DFT results

A neutral H interstitial in RbBeCl3 (Cmc21) (30-atom cell) was studied in DFT (r2SCAN), where its calculated widest gap near the Fermi level equals 3.433 eV and its calculated gap between filled and empty levels equals 3.433 eV.
The (111) surface of Fr2PdBr6 (Fm-3m) (18.6 Å film) was studied in BEEF-vdW, where its surface electron affinity equals 5.27 eV.
Within DFT (r2SCAN), Ba₃Cu₂Ga₉ (Immm, no. 71) is found to have an absorption of a small sphere in water (400 to 700 nm) of 14 μm²/μm³ and an absorption of a small sphere in water (700 to 1350 nm) of 4.4 μm²/μm³.
Within DFT (r2SCAN), NbGe₅ (P1̄, no. 2) is found to have a density of 6.38 g/cm³, an energy above competing phases of 108 meV/atom, a cohesive energy of 4.36 eV/atom and a states at Fermi level of 0.18 per eV per atom.
Within DFT (r2SCAN), Ni₆RuCu (P4/mmm, no. 123) is found to have a site moments (Ru) of 1.59 μB.
UNiSb2 (P4/nmm) was studied in DFT (r2SCAN), where its band centre from the Fermi level (filled shells, Sb 5s) equals -9.74 eV, its electrons per atom (filled shells, Sb 5p) equals 3.3 and its band centre from the Fermi level (filled shells, Sb 5p) equals -3.33 eV.
Within r²SCAN+rVV10, Fm-3m Na2S(110) on Fm-3m ScN(100) is found to have a work of separation of 0.625 J/m², a shortest distance across of 2.68 Å and an interface dipole of -0.204 eV.
Within r²SCAN+rVV10, Fm3̄m zirconia(110) covered by Fm3̄m vanadium nitride (100) (remark: this method failed a lab check: work of separation) is found to have a work of separation of 1.36 J/m².
Within r²SCAN+rVV10, the 57Fe Mössbauer spectrum of C₁₆H₂₀FeLiN (P1̄, no. 2) is found to have an isomer shift against α-iron (Fe) of 0.39 mm/s, a quadrupole splitting (Fe) of 1.86 mm/s, a field gradient Vzz (Fe) of 11.1 ×10²¹ V/m² and a field gradient's asymmetry (Fe) of 0.25.
Ac₂AlRhO₆ (Fm3̄m, no. 225) was studied in DFT (r2SCAN), where its nearest neighbours (Al–O) equals 1.90 Å, its nearest neighbours (Rh–O) equals 2.03 Å and its nearest neighbours (Ac–O) equals 2.78 Å.
Cu3As2O8 (P-1) (-1.5% uniaxial strain along [100]) was studied in DFT (PBEsol) (remark: not the ground state), where its net magnetic moment equals 0.18 μB/atom.
Within DFT (r2SCAN), Sc₂MgIr₃ (Cmmm, no. 65) is found to have a bulk modulus of 172 GPa.
Within DFT (r2SCAN), MoPd₂Au (R3̄m, no. 166) is found to have a field gradient's asymmetry (Mo) of 0.00, a field gradient Vzz (Pd) of 5.92 ×10²¹ V/m² and a field gradient's asymmetry (Pd) of 0.00.
Within DFT (r2SCAN), the (001) surface of Ni12Ga7GeAs4 (P1) (no spin) is found to have a surface energy of 1.35 J/m2.
Ti2O (Cmcm) was studied in OFR2, where its density of states within about 0.2 eV of the Fermi level equals 0.402 states/eV per atom.
R3̄m KTbS₂(0001) on top of R3̄m barium hexafluorosilicate (112̄0) was studied in r²SCAN+rVV10 with HSE06 band edges (remark: 4f levels left out), where its valence offset (film less substrate) equals 7.75 eV and its conduction offset (film less substrate) equals 0.573 eV.